Simulation summary

Calculations on La8ScMg2 (C2/m) with r²SCAN yield a mean Bader basin volume (La) of 35.7 Å³, a mean Bader basin volume (Sc) of 26.6 Å³ and a mean Bader basin volume (Mg) of 30.3 Å³.

Calculations on a-B0.66Zr0.16Al0.13Si0.05OxNy (N/(N+O) = 0.38) with r2SCAN+rVV10 (remark: a learned potential made the glass) yield a longitudinal speed of sound of 6.54 km/s and a transverse speed of sound of 3.47 km/s.

Calculations on NbMn6Al6Si8 (I4mm) with r²SCAN (remark: the magnetic order is undecided) yield a net magnetic moment of 0.05 μB per atom.

With r2SCAN+rVV10 shifted to the HSE06 gap, we obtain for AlTa4Te6Se2 (Imm2) a refractive index at long wavelengths of 3.67, an electronic permittivity of 13.5, a refractive index at 589 nm of 3.21, a birefringence at long wavelengths of 0.125, a birefringence at 589 nm of 0.712 and an onset of direct absorption at 1 per μm of 1.05 eV.

With PET-OMAD-S+D3(BJ) (machine-learned potential), we obtain for C4H4N8O2 (P21/c) (at a pressure of 1.5 GPa) (remark: without LO-TO splitting) a highest zone-center phonon frequency of 3197 cm⁻¹.

Calculations on Na2SrO2 (P-3m1) with PBEsol yield a shear modulus (Hill average) of 42.17 GPa, a Young's modulus (Hill average) of 104.2 GPa, an elastic constant C11 of 127.5 GPa, an elastic constant C12 of 41.76 GPa and an elastic constant C13 of 41.03 GPa.

With r2SCAN+rVV10, we obtain for CdGaSbS (R3m) a bulk over shear modulus of 2.24, a longitudinal sound speed of 4.21 km/s, a transverse sound speed of 2.23 km/s, a mean sound speed of 2.49 km/s, a Debye temperature of 248 K and a minimum lattice thermal conductivity of 0.54 W/(m K).

With PBEsol, we obtain for LuBr3 (P63/m) a density of 5.381 g/cm³, a mean distance to the nearest neighbour of 2.760 Å, a lattice constant a of 8.982 Å, a lattice constant c of 3.663 Å and a mean distance from the Lu site to its 9 nearest neighbours of 3.081 Å. When LuBr3 (rhombohedral, R-3) is measured, the density is 5.17 g/cm³.

With r2SCAN+U, we obtain for YFeGe2O7 (C2/m) a formation energy of -2.36 eV per atom.

With r²SCAN, we obtain for ZnTi5N6 (C2/m) a states at the Fermi level per eV per atom of its element (Zn 3d) of 0.008, a states at the Fermi level per eV per atom of its element (Ti 3d) of 0.71 and a states at the Fermi level per eV per atom of its element (N 2p) of 0.10.

With r2SCAN, against HSE06's band edges, we obtain for Pd at an interstitial site (Pd_i) in Cu2HgSnSe2S2 (C2) a defect's donor level, below the conduction-band bottom of 0.26 eV and a defect's deepest level, from the nearer band edge of 0.25 eV.

Calculations on HoZn5 (P63/mmc) with r²SCAN yield a mean Bader charge (Ho) of 1.52 e and a mean Bader charge (Zn) of -0.30 e.

Calculations on Na3WO3F3 (R3) with r²SCAN yield a hole mass (in the ab plane) of 9.6 m_e.

Calculations on Be2Zn (Fd-3m) with N12 yield a density of states within about 0.2 eV of the Fermi level of 0.124 states/eV per atom, a shear modulus (Hill average) of 112.0 GPa, a Young's modulus (Hill average) of 257.5 GPa, an elastic constant C11 of 262.3 GPa, an elastic constant C12 of 52.34 GPa and an elastic constant C44 of 117.0 GPa.

Calculations on Li2NpSnBr8 (P-1) with r2SCAN+U yield a site moments (Np) of 2.99 μB.

Calculations on ZnGa2HfS6 (P-3m1) with r2SCAN+rVV10 yield a density of 4.59 g/cm³, an energy above competing phases of 58 meV/atom and a cohesive energy of 4.40 eV/atom.